Calculated properties

Task: estimate the PBE0 result for the S-S pair (S_O–S_O) in monoclinic hafnia in P21/c, No. 14 (remark: S_O–S_O(+6) may not be converged; the host may rearrange around S_O–S_O(+6); a level of S_O–S_O may be missing).
Answer: binding energy (positive if they attract) (S_O(+2) + S_O(+4) → S_O–S_O(+6)) -0.03 eV

Q: What does r2SCAN+rVV10 give for KLiThSe3 in Cmcm, No. 63?
A: The mean phonon frequency (K) is 96 cm-1, the mean phonon frequency (Li) is 358 cm-1, the mean phonon frequency (Th) is 99 cm-1 and the mean phonon frequency (Se) is 127 cm-1.

Task: estimate the r2SCAN with HSE06's shift result for a-Te-Se-Ge-Ag (19 at.% Se, 14 at.% Ge and 12 at.% Ag, balance Te) (remark: a learned potential made the glass).
Answer: refractive index at 1550 nm 4.348

Q: What does r2SCAN with HSE06 band edges give for interstitial S in In2GeS4 in Pnma (in the growth that favours it most) (remark: further charges may be stable)?
A: The formation energy with Fermi level in mid gap is 1.69 eV.

Task: estimate the r²SCAN result for MgHf3O in Cmcm, No. 63.
Answer: volume 17.8 Å³/atom

Q: What does r²SCAN give for Pt2In3 in P-3m1?
A: The shear modulus is 47 GPa and the Young's modulus is 126 GPa.

Task: estimate the r2SCANh result for ZnTa2O6 in Pbcn.
Answer: electronic permittivity 4.76, lowest optical vibration at Γ 34 cm⁻¹ and highest vibration at Γ, with the longitudinal shift 905 cm⁻¹

Q: What does r²SCAN give for CuCr4S8 in F-43m, No. 216?
A: The shear modulus is 36.4 GPa, the Young's modulus is 93.1 GPa, the Poisson ratio is 0.28, the density is 3.84 g/cm³, the hydrostatic bulk modulus is 70.1 GPa and the universal anisotropy index is 0.06.

Q: What does r2SCAN+rVV10 give for C8H18Cu3N12O6S2 in P-1, No. 2?
A: The elastic constant (C44) is 6.9 GPa, the elastic constant (C55) is 6.6 GPa, the elastic constant (C66) is 5.7 GPa, the elastic constant (C14) is 1.1 GPa, the elastic constant (C15) is 1.7 GPa and the elastic constant (C16) is 1.4 GPa.

Task: estimate the HSE result for CrV2O6 in P-1, No. 2.
Answer: calculated band gap 2.49 eV

Task: estimate the r2SCAN+rVV10 result for the WSi2(101)/hexagonal Co(0001) interface.
Answer: work of separation 4.14 J/m², shortest distance across 2.17 Å and contact potential 0.11 eV

Q: What does r²SCAN give for Ca5Ag4Ge in P4/mmm, No. 123?
A: The states at the Fermi level per eV per atom of its element (Ca 3d) is 0.61, the states at the Fermi level per eV per atom of its element (Ag 4d) is 0.027, the states at the Fermi level per eV per atom of its element (Ge 4s) is 0.033 and the states at the Fermi level per eV per atom of its element (Ge 4p) is 0.46.

Task: estimate the r2SCAN+rVV10 shifted to the HSE06 gap result for CaAgScTe3 in Cmcm.
Answer: calculated onset above band gap 0.22 eV, onset of direct absorption at 10 per μm 2.09 eV, direct absorption at 589 nm 10 per μm and efficiency of an ideal solar cell 0.5 μm thick by direct absorption 24.5 %

Task: estimate the r²SCAN result for DyZnPO in R-3m, No. 166 (at 600 kelvin).
Answer: lattice thermal conductivity 3.7 W/(m K), isotopically pure lattice thermal conductivity 3.8 W/(m K), lattice thermal conductivity in 100 nm grains 2.7 W/(m K), lattice thermal diffusivity 1.5 mm²/s, isochoric heat capacity 2.45 MJ/(m³ K) and heat capacity weighted anharmonic linewidth percent of frequency 3.9

Q: What does HSE give for LiCrSe2 in R3m (remark: without LO-TO splitting)?
A: The highest zone-center phonon is 406 cm-1.

Task: estimate the r²SCAN result for silver hexathiohypodiphosphate in Imm2, No. 44 (remark: without LO-TO splitting).
Answer: highest zone-center phonon 496 cm-1

Q: What does MACE-MPA-0 (machine-learned potential) give for Ti4InC2O in P-6m2, No. 187?
A: The lowest optical phonon at the zone centre (negative if imaginary) is 67.24 cm⁻¹.

Task: estimate the PET-OMat-S (machine-learned potential) result for Pb2SnSTe2 in P-3m1.
Answer: shear modulus (Hill average) 20.93 GPa, Young's modulus (Hill average) 53.80 GPa, elastic constant C11 68.54 GPa, elastic constant C12 23.88 GPa, elastic constant C13 33.67 GPa and elastic constant C33 56.11 GPa

Task: estimate the DFT-LDA result for Ti2AgH2 in I4/mmm, No. 139.
Answer: calculated band gap 0.00 eV

Task: estimate the r²SCAN result for Y2FeIr4Si3 in P-4m2, No. 115.
Answer: largest spin moment within a sphere 2.83 μB

Task: estimate the r²SCAN result for Ca2Pd3O8 in C2/m, No. 12.
Answer: electron mass (along b) 1.2 m_e, electron mass (at 7° from a) 2.4 m_e and electron mass (at 7° from the normal to the ab plane) 7.5 m_e

Q: What does r²SCAN give for Mn3Ga in Fm-3m, No. 225?
A: The interband ε2 (3 eV) is 13 and the interband ε2 (5 eV) is 11.

Task: estimate the r²SCAN result for BaAgScSeS2 in Cmcm, No. 63.
Answer: electron Frohlich coupling 2.51, electron polaron binding 74 meV, electron polaron mass 1.8 m_e, hole Frohlich coupling 2.13, hole polaron binding 62 meV and hole polaron mass 1.1 m_e

Q: What does r²SCAN give for AuAl7W12O48 in P1, No. 1 (remark: the magnetic order is undecided)?
A: The largest atomic moment is 0.92 μB, the magnetisation is 0.02 T and the lead of parallel spins over the best other order is 0.0 meV per magnetic atom.

Q: What does r2SCAN shifted to the HSE06 gap give for BaBeSiO4 in Cm, No. 8?
A: The refractive index at 589 nm (at 9° from c) is 1.66, the refractive index at 589 nm (along b) is 1.68 and the refractive index at 589 nm (nearly perpendicular to the bc plane) is 1.68.

Task: estimate the r2SCAN+rVV10 result for CeAm2P3 in Immm, No. 71.
Answer: formation energy -1.50 eV/atom

Task: estimate the r2SCAN+rVV10 with HSE06 band edges result for a ZnIn2Te4(100)/MgF2(110) heterostructure.
Answer: valence offset (film less substrate) 5.49 eV and conduction offset (film less substrate) -2.70 eV

Q: What does r²SCAN give for PtAu4 in I4/m, No. 87?
A: The shear modulus is 26.0 GPa, the Young's modulus is 74.3 GPa, the Poisson ratio is 0.43, the density is 19.2 g/cm³, the hydrostatic bulk modulus is 175 GPa and the universal anisotropy index is 0.84.

Q: What does r2SCAN with spin–orbit coupling give for ZrSnS3 in Pnma (remark: The undoped crystal's own electrons and holes change the coefficient by 10 μV/K or more up to 10¹⁸ per cm³ at 900 K, and the second set's often at heavier doping and lower temperature too. Those values hang on the gap, and on giving electrons and holes the same relaxation time. r2SCAN usually makes a gap too narrow. HSE06 gives these bands a gap of 1.52 eV)?
A: The undoped Seebeck coefficient (600 K) is -99 μV/K and the undoped Seebeck coefficient (900 K) is -124 μV/K.

Task: estimate the r2SCAN+rVV10 result for Cu2InAlTe4 in I-4, No. 82 (at 300 kelvin).
Answer: lattice thermal conductivity (a) 8.5 W/(m K), lattice thermal conductivity (b) 8.5 W/(m K) and lattice thermal conductivity (c) 7.8 W/(m K)

Task: estimate the r2SCAN+rVV10 result for the (012) surface plane of C9H10AgNO2 in P21, No. 4 (terminated by H (out of CNH3), with CH2 (out of Ag2C3H2), half a layer of C, 2 C, CH3 (out of CH4), CH, 2 H (out of CH2), O, 2 H, CNH2 (out of CNH3) and CH beneath, from the bulk band edges).
Answer: surface electron affinity 1.68 eV

Q: What does r2SCAN+rVV10 give for ScI4 in P-1, No. 2?
A: The electrons per atom (filled shells, Sc 3d) is 1.7, the electrons per atom (filled shells, I 5p) is 5.2 and the band centre from the valence band top (filled shells, I 5p) is -1.69 eV.